Sn2Zr3Se8 in C2/m
functional: r²SCAN0
computed largest gap near EF: 1.995 eV
computed gap between the highest occupied and lowest unoccupied levels: 1.995 eV

CoInPaS3 in Cmcm
functional: DFT (r2SCAN)
computed band gap in the presence of spin-orbit coupling: 0.00 eV

HfTi2ZrN4 in P3m1, in the HfTi2MoN4 lattice
functional: DFT (PBEsol)
phonon-limited basal-plane resistivity at room temperature: 28.55 μΩ cm
c-axis ρe-ph at room temperature: 10.13 μΩ cm
total EPC strength λ: 0.383
electronic MFP λe (T = 300 K): 7.457 nm

ScPd2Au8 in C2/m
functional: DFT (r2SCAN)
shortest Au–Au bond length: 2.84 Å
minimum Pd–Au interatomic distance: 2.85 Å
minimum Sc–Au interatomic distance: 2.89 Å

Nb4Pd3PtSi8 in I-42m
functional: PET-OMat-S (machine-learned potential)
remark: without LO-TO splitting
highest phonon wavenumber at q = 0 (without LO–TO splitting): 336 1/cm

Ge2As2Te5 in P-3m1, vacancy on the tellurium sublattice, 2d position, fractional coordinates 1/3, 2/3, 0.41
functional: hybrid DFT (HSE06)
remark: further charges may be stable
double donor level (2+/+) above Ev: 0.04 eV
double donor level (2+/+) below Ec: 0.44 eV
donor level (+/0) above Ev: 0.45 eV
donor level (+/0) below Ec: 0.03 eV

double perovskite Ba2NiMoO6 in Fm-3m
functional: Boltzmann equation in r²SCAN+U
proportion of κ_lat due to intermode phonon tunnelling at room temperature (Boltzmann transport, r²SCAN+U): 4.70 %
r2SCAN+U BTE mode-averaged phonon linewidth normalized by frequency at room temperature: 1.49 %

RbTlCuBr4 in P-1
functional: r²SCAN+rVV10
electron density-of-states effective mass: 5.0 mₑ
effective density of states in the conduction band at room temperature: 2.8e+20 per cm³
energy offset of the next same-spin conduction band: 0.01 eV
hole effective mass mp*: 3.5 mₑ
mh* (DOS): 4.3 mₑ
effective density of states for holes at room temperature: 2.2e+20 per cm³